DFT results

When VMnGa5 (No. 65) (j: 1.0, double counting: fixed, bands: r2scan, kelvin: 600) is calculated with r2SCAN+DMFT at 600 K with J = 1 eV and a fixed double counting, the relative resistivity variation (assumed scattering rate 1/τ → 0.1/τ) is 1 %, the DMFT power factor in the paramagnetic state at 600 K is 0.3 μW/(cm K²) and the κe(600 K) from paramagnetic DMFT is 8.5 W/(m·K).